Computed values

La2CoAl4Ge2 (I4/mmm, tetragonal) / r2SCAN / spectral position of the reflectivity minimum: 540 nm / R_min at the reflectivity dip: 43 %
SrSi7P10 (P1, triclinic), lithium-for-strontium substitution / r2SCAN with HSE06 band edges / transition level ε(1+/0) measured from the VBM: 0.23 eV / transition level ε(1+/0) measured down from the CBM: 1.13 eV / transition level ε(0/1-) measured from the VBM: 0.48 eV / transition level ε(0/1-) measured down from the CBM: 0.88 eV
L12 Ni3Ge (Pm-3m), neutral Ge vacancy, Ge-rich / r2SCAN / unrelaxed defect formation energy: 3.04 eV
cubic InAs(110) covered by tetragonal CuAl2(110) / r2SCAN+rVV10 / smallest cross-interface atomic separation: 2.44 Å / interface dipole Δ: 0.28 eV
BaCa2S3 (Immm, orthorhombic) / SevenNet-l3i5 (machine-learned potential) / frequency of the lowest Γ-point optical mode (negative values denote imaginary frequencies): -25.66 cm⁻¹
Ba2SrPt7B2 (R-3m, rhombohedral) / r2SCAN / ε_2^inter(0.5 eV): 45 / ε_2^inter(0.75 eV): 41 / ε_2^inter(1 eV): 46 / ε_2^inter(1.25 eV): 38 / ε_2^inter(1.5 eV): 23 / ε_2^inter(2 eV): 15
ordered Sn0.5Ge0.5S (P21/c, monoclinic), temperature: 600, carriers: electrons, doping: 19 / r2SCAN's bands with HSE06's correction to the gap (with spin-orbit coupling) / computed fundamental gap including spin–orbit effects: 1.49 eV
Rh10SnPb (C2/m, monoclinic) / PET-OMat-S (machine-learned potential) / frequency of the lowest Γ-point optical mode (negative values denote imaginary frequencies): 71.59 cm⁻¹
Ti6N (P-31m, trigonal) / the RPA on formation and cohesion (on r2SCAN's orbitals) (remark: from hcp Ti) / E_f (RPA): -0.55 eV per atom
Cu2CdSnSe2S2 (Fmm2, orthorhombic) / HSE06 / ion-clamped dielectric constant: 7.89 / n: 2.81 / double refraction: 0.160 / below-gap reflectance: 0.226 / electronic polarizability: 30.4 Å³ per formula unit
Sc3Ge5 (Fdd2, orthorhombic) / r2SCAN / ε_2^inter(3 eV): 18 / ε_2^inter(5 eV): 11
Sr2AgIn4Al3 (P-4m2, tetragonal) / r2SCAN / shortest In–Al distance: 2.69 Å / shortest Ag–In distance: 2.79 Å / shortest Sr–In distance: 3.53 Å
AgPSe (Pnma, orthorhombic), mobile holes (h⁺) / r2SCAN + spin-orbit coupling (remark: The undoped crystal's own electrons and holes change the coefficient by 10 μV/K or more up to 10²⁰ per cm³ at 300 K, up to 10²⁰ at 600 K and up to 10²¹ at 900 K, and the second set's often at heavier doping and lower temperature too. Those values, of which some even have their sign reversed, hang on the overlap, and on giving electrons and holes the same relaxation time. r2SCAN can close a real gap) / absolute Seebeck coefficient S(T = 300 K) at doping level N = 1e+18 cm⁻³: -33 uV/K / absolute Seebeck coefficient S(T = 300 K) at doping level N = 1e+19 cm⁻³: -32 uV/K / absolute Seebeck coefficient S(T = 300 K) at doping level N = 1e+20 cm⁻³: -22 uV/K / absolute Seebeck coefficient S(T = 300 K) at doping level N = 1e+21 cm⁻³: 31 uV/K
Ba3Mn2IrO9 (R-3m), (10-14) surface, ending in half a plane of O over Ba, from the bulk band edges / r2SCAN / CBM depth below vacuum: 3.60 eV
GaBr3 (P21/c) / BLYP (remark: it relaxed far from the starting structure) / computed energy band gap: 3.38 eV
PuOsH5 (Cmcm, orthorhombic) / r2SCAN / energy offset ΔE to the next same-spin valence band: 0.00 eV
K2PbHfSe4 (P2/m, monoclinic) / PET-OMat-S (machine-learned potential) (remark: without LO-TO splitting) / highest phonon wavenumber at q = 0 (without LO–TO splitting): 175 cm⁻¹
P-3m1 BaMg2Sb2(10-11) on P42/mnm TiO2(100) / r2SCAN+rVV10 with HSE06 band edges / valence-band edge of the film above that of the substrate: 3.25 eV / conduction-band edge of the film above that of the substrate: 1.04 eV
GdMnO3 (Pnma) / LDA / E_form: -2.88 eV per atom
LaInS3 (Pnma), F on S's site, site 4c at 0.35 0.25 0.51, in the growth that favours it most / r2SCAN with HSE06 band edges / formation energy (charge +1, Fermi level at VBM): -0.84 eV / formation energy (charge 0, Fermi level at VBM): 0.94 eV / formation energy (charge -1, Fermi level at VBM): 2.94 eV
Sr4SbNTe (Cmcm, orthorhombic) / r2SCAN+rVV10 / hull distance: 26 meV atom⁻¹ / cohesion energy: 3.95 eV per atom / ρ_calc: 4.71 g/cm³ / ΔH_f (incl. SOC): -1.390 eV per atom
LaPd3Si2 (Imma, orthorhombic) / r2SCAN / total magnetic moment per atom: 0.04 Bohr magnetons per atom
ordered In0.75Ga0.25Te0.25Se0.5S0.25 (Pm, monoclinic) / optB88-vdW / V/N: 27.5 Å3/atom
Fr2RbEuF6 (Fm-3m, cubic) / r2SCAN / site-projected magnetic moment of Eu: 5.87 μ_B